crystal; space group; functional; result
LiSrAs; Pnma; r2SCAN; "unit-cell volume 278.4 Å³; number of formula units Z 4"
Pb2ZrO2Se2; I4/mmm; SOGGA; unit-cell volume (Z = 2) 276.1 Å³
Mn5As3; Imm2; r2SCAN; "unit-cell volume 310.7 Å³; number of formula units Z 2; volume per atom 19.42 Å³"
VWC2; P-6m2; PBE; unit-cell volume (Z = 1) 45.95 Å³
Fe2P-type Pt2Ge; P-62m; PET-MAD (a learned potential that was trained on r2SCAN), at its own relaxed structure and not DFT's; "unit-cell volume 140.0 Å³; number of formula units Z 3; volume per atom 15.55 Å³"
ScGaY2N4; Cmmm; PBEsol; "unit-cell volume 202.6 Å³; number of formula units Z 2"
CuGaTeI; P3m1; r2SCAN+rVV10; unit-cell volume (8 atoms) 226.4 Å³
Sr2Pt2Cd; Immm; PBE; "unit-cell volume 257.7 Å³; number of atoms in the cell 10"